tetragonal ordered Rb$_{0.5}$Na$_{1.5}$O (space group No. 129) by HSE06 => calculated electronic band gap 3.14 eV
cubic indium monophosphide (space group No. 216), +2.4% uniaxial strain parallel to [110] by PBE+D3 => hole eff. mass (directional harmonic avg.) 0.114 m0; vs experimental value: unstrained InP (F-43m): hole mass 0.64 m_e (weighted average)
Sb2SeTe2 (space group R3m), sheet, 1 layer by LDA => energy of cleavage 0.40 J/m^2
orthorhombic CaSrSi (space group No. 62), gap: HSE06, wavelength: 589, thickness: 500 by r2SCAN with independent particles and HSE06's gap, at long wavelengths => static refractive index in the independent-particle approximation 3.51, long-wavelength birefringence in the independent-particle approximation 0.015
orthorhombic Fe$_4$HfSi$_2$ (space group No. 58) by r²SCAN => shear modulus G 82.5 GPa, Young's modulus E 212 GPa
orthorhombic CdAg$_2$GeO$_4$ (space group No. 31) by r2SCAN+rVV10 => density 6.63 g/cc, energy relative to competing phases 59 meV/atom, cohesion energy 3.95 eV atom⁻¹
β-copper monochloride by GFN1-xTB (tight binding) => hole eff. mass (directional harmonic avg.) 2.658 m0; vs experimental value: CuCl (F-43m): hole mass 2 m_e
wurtzite gallium mononitride, (0001) biaxial strain, ε = -0.75% by PBEsol => calculated direct gap E$_g$,dir 1.923 eV; vs experimental value: unstrained GaN (hexagonal, P63mc): band gap 3.4 eV